{"formula": "KVO3", "sg": "Pma2, #28", "xc": "r2SCAN+rVV10", "volume of the conventional unit cell (10 atoms) [Å³]": 156.0}
{"formula": "WMoSeTe3", "sg": "P3m1, #156", "xc": "rev-vdW-DF2", "volume of the conventional unit cell [Å³]": 144.7, "number of formula units Z": 1}